Simulation summary

Cd2SnPbSe4 (space group R3m) / r²SCAN / unit cell volume (hexagonal axes, Z = 3) 614.3 Å³ / volume per atom 25.59 Å³
Zn2SrK2Se4 (space group C2/m) / GGA-PBEsol / unit cell volume 493.7 Å³ / number of formula units Z 2
Ni3LiNa2O6 (space group P-1) / r2SCAN+U / unit cell volume 112.9 Å³ / number of formula units Z 1
ScFe2Se4 (space group P-1) / r²SCAN / unit cell volume (Z = 1) 151.3 Å³
CsH (space group P63/mmc) / r²SCAN / unit cell volume 126.1 Å³ / number of formula units Z 2
CaPtTeO6 (space group P312) / r2SCAN+rVV10 / unit cell volume 116.1 Å³ / number of formula units Z 1 / volume per atom 12.90 Å³
Ga8FeZr2 (space group P4/mmm) / r²SCAN / unit cell volume (11 atoms) 181.1 Å³
Cd2ZnTe3 (space group Cmc21) / bond-order (force field) / unit cell volume (24 atoms) 760.5 Å³ / volume per atom 31.69 Å³
NiPd3In4 (space group Im-3m) / DFT-LDA / unit cell volume 257.4 Å³ / number of atoms in the cell 16
CdMgNa2 (space group P6_3/mmc) / MACE-MPA-0 (machine-learned potential) / unit cell volume 231.0 Å³ / number of formula units Z 2
NbPt2Ni (space group C2/m) / GGA-PBEsol / unit cell volume (8 atoms) 114.9 Å³
GaNi2Li4Ge2 (space group P3m1) / r²SCAN / unit cell volume 113.9 Å³ / number of formula units Z 1 / volume per atom 12.66 Å³
NiAs-type titanium(II) sulfide / DFT-LDA / unit cell volume (Z = 2) 55.74 Å³
Co2CeP2 (space group I4/mmm) / MACE-MPA-0 (machine-learned potential) / unit cell volume 142.5 Å³ / number of atoms in the cell 10
ScLuO2 (space group R-3m) / MS-B86bl / unit cell volume (hexagonal axes) 195.4 Å³ / number of atoms in the cell 12
FeSbSe (space group P21/c) / rev-vdW-DF2 / unit cell volume 216.7 Å³ / number of atoms in the cell 12
elemental silver (space group Fm-3m) / LAK / unit cell volume (4 atoms) 77.45 Å³ / volume per atom 19.36 Å³
Sn2Ge2SSe3 (space group Pm) / r2SCAN+rVV10 / unit cell volume 397.1 Å³ / number of atoms in the cell 16
AgCdICl2 (space group Cm) / DFT-LDA / unit cell volume 550.8 Å³ / number of formula units Z 4
Re2YBC (space group Cmcm) / r²SCAN / unit cell volume 274.2 Å³ / number of atoms in the cell 20
In2Ga2AsSbP2 (space group Pm) / HSE / unit cell volume (8 atoms) 205.2 Å³
delta-SnAu (space group P6_3/mmc) / MACE-MPA-0 (machine-learned potential) / unit cell volume 95.38 Å³ / number of formula units Z 2
SrAs2S6 (space group P-31m) / HSE / unit cell volume (Z = 1) 210.3 Å³
V4HfMg12O18 (space group P2/m) / r2SCANh / unit cell volume 339.9 Å³ / number of formula units Z 1